Simulation summary

YPt3H in Pm-3m was studied in HSE06, intrinsic part, bands filled at 300 K, where its spin Hall conductivity (HSE06) equals -86 ħ/e S/cm and its HSE06 intrinsic SHC for a spin current polarized along its flow direction equals 0 ħ/e S/cm.